AM05 gives α-sodium aluminate a computed smallest direct gap of 4.803 eV.